Calculated properties

According to r²SCAN, bismuth rhodium selenide (BiRh₂Se₂) in P2₁/m has a plasma frequency of 3.01 eV, a rms Fermi velocity of 3.79 ×10⁵ m/s, a resistivity times mean free path of 22.7 ×10⁻¹⁶ Ω m², a lowest plasma frequency of 2.06 eV, a highest plasma frequency of 3.81 eV and a resistivity times mean free path along best axis of 14.6 ×10⁻¹⁶ Ω m².